First-principles data

BEEF-vdW run on MnP-type palladium monogermanide finished: cell volume = 135.6 Å³, number of formula units Z = 4